trigonal C12H24Br8Fe2N24Zn (P-3) was studied in r2SCAN+rVV10, where its Zn 3d PDOS per atom integrated over occupied states equals 10, its occupied Zn 3d band centre relative to the VBM equals -4.26 eV, its Fe 3d PDOS per atom integrated over occupied states equals 6.0, its occupied Fe 3d band centre relative to the VBM equals -3.54 eV, its C 2p PDOS per atom integrated over occupied states equals 2.9 and its occupied C 2p band centre relative to the VBM equals -5.39 eV.